Simulation summary

With PET-MAD, harmonic (on a structure that the potential relaxed and DFT didn't), we obtain for CsZnSb (P63/mmc) (element: Cs) a ratio of the lowest phonon gap's upper edge to its lower (1 if there is no gap) by a learned potential of 1.15, a zero-point energy by a learned potential of 18.0 meV per atom, a vibrational entropy at 298 K by a learned potential of 143.4 J/(mol K), a harmonic heat capacity at 298 K by a learned potential of 73.2 J/(mol K), a mean frequency of Cs's vibrations by a learned potential of 58 cm⁻¹ and a root-mean-square displacement of Cs along one axis at 298 K by a learned potential of 0.141 Å.
Calculations on SnSc2Se4 (Pnma) with a learned potential, harmonic, on a structure that the potential relaxed and DFT didn't yield a ratio of the lowest phonon gap's upper edge to its lower (1 if there is no gap) by a learned potential of 1, a zero-point energy by a learned potential of 27.4 meV per atom and a vibrational entropy at 298 K by a learned potential of 261.8 J/(mol K).
Calculations on Y2SeS2 (Fddd) with a learned potential, harmonic, on a structure that the potential relaxed and DFT didn't yield a ratio of the lowest phonon gap's upper edge to its lower (1 if there is no gap) by a learned potential of 1, a zero-point energy by a learned potential of 34.2 meV per atom and a vibrational entropy at 298 K by a learned potential of 157.5 J/(mol K).
Calculations on CuYS2 (P21/c) with a learned potential, harmonic, on a structure that the potential relaxed and DFT didn't yield a ratio of the lowest phonon gap's upper edge to its lower (1 if there is no gap) by a learned potential of 1, a zero-point energy by a learned potential of 36.2 meV per atom and a vibrational entropy at 298 K by a learned potential of 122.4 J/(mol K).
Calculations on TaH (P4/nmm) (element: H) with PET-OMat, harmonic (on a structure that the potential relaxed and DFT didn't) yield a ratio of the lowest phonon gap's upper edge to its lower (1 if there is no gap) by a learned potential of 4.87, a zero-point energy by a learned potential of 122.3 meV per atom, a vibrational entropy at 298 K by a learned potential of 40.0 J/(mol K), a harmonic heat capacity at 298 K by a learned potential of 26.8 J/(mol K), a mean frequency of H's vibrations by a learned potential of 1186 cm⁻¹ and a root-mean-square displacement of H along one axis at 298 K by a learned potential of 0.133 Å.
Calculations on SrTlF3 (P4/nmm) with a learned potential, harmonic, on a structure that the potential relaxed and DFT didn't yield a ratio of the lowest phonon gap's upper edge to its lower (1 if there is no gap) by a learned potential of 1, a zero-point energy by a learned potential of 34.3 meV per atom and a vibrational entropy at 298 K by a learned potential of 166.0 J/(mol K).
With PET-OMAD, harmonic (on a structure that the potential relaxed and DFT didn't), we obtain for AgLi3Te2 (P-4m2) (element: Ag) a ratio of the lowest phonon gap's upper edge to its lower (1 if there is no gap) by a learned potential of 1.73, a zero-point energy by a learned potential of 32.3 meV per atom, a vibrational entropy at 298 K by a learned potential of 220.2 J/(mol K), a harmonic heat capacity at 298 K by a learned potential of 138.6 J/(mol K), a mean frequency of Ag's vibrations by a learned potential of 71 cm⁻¹ and a root-mean-square displacement of Ag along one axis at 298 K by a learned potential of 0.172 Å.
Calculations on NBrO2F6 (C2/m) with a learned potential, harmonic, on a structure that the potential relaxed and DFT didn't yield a ratio of the lowest phonon gap's upper edge to its lower (1 if there is no gap) by a learned potential of 1.05, a zero-point energy by a learned potential of 68.1 meV per atom and a vibrational entropy at 298 K by a learned potential of 281 J/(mol K).
With PET-OMat, harmonic, on a structure that the potential relaxed and DFT didn't, we obtain for Fe7O10 (P-1) a ratio of the lowest phonon gap's upper edge to its lower (1 if there is no gap) by a learned potential of 1, a zero-point energy by a learned potential of 62.8 meV per atom and a vibrational entropy at 298 K by a learned potential of 314 J/(mol K).
Calculations on spinel Ni3O4 with PET-OMat, harmonic (on a structure that the potential relaxed and DFT didn't) yield a ratio of the lowest phonon gap's upper edge to its lower (1 if there is no gap) by a learned potential of 1, a zero-point energy by a learned potential of 56.9 meV per atom, a vibrational entropy at 298 K by a learned potential of 146.3 J/(mol K) and a harmonic heat capacity at 298 K by a learned potential of 142.8 J/(mol K).
Calculations on PtCs2O (P4/mmm) with PET-MAD, harmonic (on a structure that the potential relaxed and DFT didn't) yield a ratio of the lowest phonon gap's upper edge to its lower (1 if there is no gap) by a learned potential of 1.69, a zero-point energy by a learned potential of 24.2 meV per atom, a vibrational entropy at 298 K by a learned potential of 201.6 J/(mol K) and a harmonic heat capacity at 298 K by a learned potential of 93.6 J/(mol K).
Calculations on AuNaTe (P63/mmc) (element: Na) with PET-MAD, harmonic (on a structure that the potential relaxed and DFT didn't) yield a ratio of the lowest phonon gap's upper edge to its lower (1 if there is no gap) by a learned potential of 1.08, a zero-point energy by a learned potential of 15.9 meV per atom, a vibrational entropy at 298 K by a learned potential of 157.2 J/(mol K), a harmonic heat capacity at 298 K by a learned potential of 73.5 J/(mol K), a mean frequency of Na's vibrations by a learned potential of 100 cm⁻¹ and a root-mean-square displacement of Na along one axis at 298 K by a learned potential of 0.213 Å.
Calculations on Cu7S8 (R-3m) with PET-MAD, harmonic (on a structure that the potential relaxed and DFT didn't) yield a ratio of the lowest phonon gap's upper edge to its lower (1 if there is no gap) by a learned potential of 1.05, a zero-point energy by a learned potential of 37.1 meV per atom, a vibrational entropy at 298 K by a learned potential of 492 J/(mol K) and a harmonic heat capacity at 298 K by a learned potential of 339 J/(mol K).
Calculations on BaPtSb (P-6m2) (element: Sb) with PET-OMAD, harmonic (on a structure that the potential relaxed and DFT didn't) yield a ratio of the lowest phonon gap's upper edge to its lower (1 if there is no gap) by a learned potential of 1.43, a zero-point energy by a learned potential of 16.9 meV per atom, a vibrational entropy at 298 K by a learned potential of 147.6 J/(mol K), a harmonic heat capacity at 298 K by a learned potential of 73.2 J/(mol K), a mean frequency of Sb's vibrations by a learned potential of 118 cm⁻¹ and a root-mean-square displacement of Sb along one axis at 298 K by a learned potential of 0.115 Å.
Calculations on CrBrCl (Pmn21) with PET-OMat, harmonic (on a structure that the potential relaxed and DFT didn't) yield a ratio of the lowest phonon gap's upper edge to its lower (1 if there is no gap) by a learned potential of 1.21, a zero-point energy by a learned potential of 26.6 meV per atom, a vibrational entropy at 298 K by a learned potential of 124.2 J/(mol K) and a harmonic heat capacity at 298 K by a learned potential of 70.8 J/(mol K).
With a learned potential, harmonic, on a structure that the potential relaxed and DFT didn't, we obtain for Be4SiN4 (Pmm2) a ratio of the lowest phonon gap's upper edge to its lower (1 if there is no gap) by a learned potential of 1, a zero-point energy by a learned potential of 120.9 meV per atom and a vibrational entropy at 298 K by a learned potential of 58.5 J/(mol K).
With PET-OMat, harmonic, on a structure that the potential relaxed and DFT didn't, we obtain for CoY5CsI8 (P4/m) a ratio of the lowest phonon gap's upper edge to its lower (1 if there is no gap) by a learned potential of 1.15, a zero-point energy by a learned potential of 16.5 meV per atom and a vibrational entropy at 298 K by a learned potential of 770 J/(mol K).
Calculations on Ti2BiNaO6 (P1) with a learned potential, harmonic, on a structure that the potential relaxed and DFT didn't yield a ratio of the lowest phonon gap's upper edge to its lower (1 if there is no gap) by a learned potential of 1.01, a zero-point energy by a learned potential of 62.5 meV per atom and a vibrational entropy at 298 K by a learned potential of 215 J/(mol K).
Calculations on Na2CoH5 (P4/mmm) with PET-OMat, harmonic (on a structure that the potential relaxed and DFT didn't) yield a ratio of the lowest phonon gap's upper edge to its lower (1 if there is no gap) by a learned potential of 1.04, a zero-point energy by a learned potential of 127.7 meV per atom, a vibrational entropy at 298 K by a learned potential of 128.0 J/(mol K) and a harmonic heat capacity at 298 K by a learned potential of 111.2 J/(mol K).
Calculations on YKTe2 (R-3m) (element: Te) with a learned potential, harmonic, on a structure that the potential relaxed and DFT didn't yield a ratio of the lowest phonon gap's upper edge to its lower (1 if there is no gap) by a learned potential of 1, a zero-point energy by a learned potential of 20.4 meV per atom, a vibrational entropy at 298 K by a learned potential of 172.4 J/(mol K), a mean frequency of Te's vibrations by a learned potential of 97 cm⁻¹ and a root-mean-square displacement of Te along one axis at 298 K by a learned potential of 0.106 Å.
With PET-MAD, harmonic (on a structure that the potential relaxed and DFT didn't), we obtain for Cd4KP3 (P4/mmm) a ratio of the lowest phonon gap's upper edge to its lower (1 if there is no gap) by a learned potential of 1, a zero-point energy by a learned potential of 24.8 meV per atom, a vibrational entropy at 298 K by a learned potential of 336.8 J/(mol K) and a harmonic heat capacity at 298 K by a learned potential of 190.4 J/(mol K).
With PET-MAD, harmonic, on a structure that the potential relaxed and DFT didn't, we obtain for Na5GeP3O12 (R32) a ratio of the lowest phonon gap's upper edge to its lower (1 if there is no gap) by a learned potential of 1.04, a zero-point energy by a learned potential of 79.9 meV per atom and a vibrational entropy at 298 K by a learned potential of 414 J/(mol K).
With a learned potential, harmonic, on a structure that the potential relaxed and DFT didn't, we obtain for CoTiP (Pnma) a ratio of the lowest phonon gap's upper edge to its lower (1 if there is no gap) by a learned potential of 1.24, a zero-point energy by a learned potential of 53.4 meV per atom and a vibrational entropy at 298 K by a learned potential of 61.2 J/(mol K).
Calculations on SrTlI3 (R3c) with a learned potential, harmonic, on a structure that the potential relaxed and DFT didn't yield a ratio of the lowest phonon gap's upper edge to its lower (1 if there is no gap) by a learned potential of 1.14, a zero-point energy by a learned potential of 12.2 meV per atom and a vibrational entropy at 298 K by a learned potential of 294.0 J/(mol K).